Simulation summary

Formula  Symmetry  Functional  Resistivity times mean free path along worst axis [×10⁻¹⁶ Ω m²]
Y3O  R-3c  r²SCAN  41.0